DFT results

With DFT-r2SCAN, we obtain for layered perovskite Sr2Nb2O7 in Cmc21, orthorhombic a cell volume V of 610.7 Å³, a number of formula units Z of 4 and a volume per atom of 13.88 Å³.
With DFT (LDA), we obtain for Ta2MoHg in Fm-3m, cubic a unit cell volume of 275.0 Å³, a number of formula units Z of 4 and a volume per atom of 17.19 Å³.
Calculations on ordered Al4.5In1.5N in P-3m1, trigonal with DFT-HSE06 yield a cell volume (14 atoms) of 244.8 Å³.
Calculations on Ti2NbMoC4 in R3m, rhombohedral with DFT-PBE yield a conventional cell volume (hexagonal axes) of 252.1 Å³ and a number of formula units Z of 3.
Calculations on Y2AsPS8 in I-4m2 with vdW-DF-cx yield a volume of the conventional unit cell (24 atoms) of 576.3 Å³.
Calculations on CaZn in Pm-3m with DFT-PBE yield a cell volume V of 49.94 Å³ and a number of atoms in the cell of 2.
With DFT-PBEsol, we obtain for ordered Si0.5Ge0.5 in P-6m2, hexagonal a volume of the unit cell (4 atoms) of 84.94 Å³ and a volume per atom of 21.23 Å³.
With HSE06+D3, we obtain for TcH8As4O16 in P-1, triclinic a unit cell volume (29 atoms) of 314.1 Å³.
Calculations on Y3Hf3TaN8 in R-3m, rhombohedral with DFT-r2SCAN yield a unit-cell volume (hexagonal axes, Z = 3) of 597.6 Å³ and a volume per atom of 13.28 Å³.
With DFT-r2SCAN, we obtain for Sr2Sc3Ge4 in Pnma, orthorhombic a volume of the conventional unit cell (Z = 4) of 839.5 Å³.
With DFT-PBE, we obtain for CaGdAg2Ge2 in P3m1, trigonal a unit cell volume of 133.6 Å³ and a number of atoms in the cell of 6.
Calculations on KRu2P2 in I4/mmm, tetragonal with DFT-r2SCAN yield a unit cell volume of 201.4 Å³ and a number of atoms in the cell of 10.
With r2SCAN+rVV10, we obtain for Y2Cu4As5 in I4/mmm a unit-cell volume (22 atoms) of 386.1 Å³.
Calculations on Tl3NbO4 in Imm2, orthorhombic with SCAN+rVV10 yield a volume of the unit cell (Z = 2) of 326.9 Å³.
Calculations on LiSn2As3O12 in Cmm2, orthorhombic with r2SCAN+rVV10 yield a unit cell volume (Z = 2) of 363.6 Å³ and a volume per atom of 10.10 Å³.
Calculations on FePtF6 in R-3, rhombohedral with PET-OMat-S (machine-learned potential) yield a unit cell volume (hexagonal axes) of 326.5 Å³ and a number of atoms in the cell of 24.
With DFT-r2SCAN, we obtain for Y3PbB in Pm-3m, cubic a unit cell volume of 128.2 Å³, a number of formula units Z of 1 and a volume per atom of 25.64 Å³.
With DFT (LDA), we obtain for wurtzite HgSe a conventional cell volume of 111.9 Å³ and a number of formula units Z of 2.
With AM05, we obtain for K2CuFeCl6 in P4/mmm, tetragonal a conventional cell volume (Z = 1) of 231.6 Å³.
Calculations on RuAl3 in P42/mnm with r2SCAN+rVV10 yield a unit cell volume (16 atoms) of 274.7 Å³.
Calculations on NpSe in Pm-3m, cubic with DFT-HSE06 yield a unit-cell volume of 45.71 Å³ and a number of formula units Z of 1.
With DFT-PBE, we obtain for LiAlGe in F-43m, cubic a unit cell volume of 221.3 Å³ and a number of atoms in the cell of 12.
Calculations on In5AlSb6 in Pmm2, orthorhombic with DFT-PBEsol yield a volume of the unit cell (Z = 1) of 403.9 Å³ and a volume per atom of 33.66 Å³.
With DFT-r2SCAN, we obtain for diamond cubic Si in Fd-3m, cubic a cell volume of 161.0 Å³ and a number of atoms in the cell of 8.